LDA gives orthorhombic UIrSn$_2$ (Immm, orthorhombic) a unit cell volume (Z = 8) of 698.0 Å³ and a volume per atom of 21.81 Å³.

PBE+D3 gives Ca2SnO4 (Pbam) a volume of the unit cell of 187.1 Å³ and a number of formula units Z of 2.

HSE06 predicts that orthorhombic ScGaAl$_2$N$_4$ (Cmc2$_1$, orthorhombic) has a unit cell volume of 369.0 Å³ and a number of atoms in the cell of 32.

r²SCAN+rVV10 gives Mg2NiBr6 (C2/m) a cell volume V (18 atoms) of 458.4 Å³.

MACE-MPA-0 (machine-learned potential) predicts that Rh2Pd2SbAs (P4mm) has a unit cell volume of 102.1 Å³, a number of formula units Z of 1 and a volume per atom of 17.01 Å³.

r²SCANh predicts that KCu2TaSe4 (Ama2) has a unit-cell volume of 842.9 Å³ and a number of atoms in the cell of 32.

PBEsol gives monoclinic TiCu$_3$O$_4$ (P2/m, monoclinic) a unit cell volume of 90.36 Å³ and a number of atoms in the cell of 8.

r²SCAN+SOC gives tetragonal Co$_4$NiPtGa$_6$ (I4/mmm, tetragonal) a unit-cell volume (Z = 2) of 292.1 Å³ and a volume per atom of 12.17 Å³.

r²SCAN gives hexagonal LuCo$_4$B (P6/mmm, hexagonal) a unit cell volume of 143.5 Å³ and a number of formula units Z of 2.

PBE gives monoclinic Li$_4$Mn$_3$FeAs$_4$O$_{16}$ (Pm, monoclinic) (remark: not the ground state) a unit cell volume (Z = 1) of 331.8 Å³ and a volume per atom of 11.85 Å³.

r²SCAN+rVV10 predicts that rhombohedral ScAlBr$_6$ (R3, rhombohedral) has a unit-cell volume (hexagonal axes, Z = 3) of 683.0 Å³ and a volume per atom of 28.46 Å³.

r²SCAN gives Ir2SiS3 (P21) a unit-cell volume of 185.4 Å³, a number of atoms in the cell of 12 and a volume per atom of 15.45 Å³.

PET-OMat-S (machine-learned potential) predicts that trigonal PbCdS$_2$ (P3m1, trigonal) has a cell volume V (4 atoms) of 123.3 Å³.

PBEsol+SOC gives HfAgGa (P-6m2) a volume of the unit cell (3 atoms) of 52.11 Å³.

HSEsol gives monoclinic Rb$_2$GeTe$_4$ (P2$_1$/c, monoclinic) a cell volume of 1096 Å³, a number of atoms in the cell of 28 and a volume per atom of 39.15 Å³.

r²SCAN+rVV10 gives tetragonal GeTe$_4$ (I-42d, tetragonal) a unit-cell volume of 699.8 Å³, a number of formula units Z of 4 and a volume per atom of 34.99 Å³.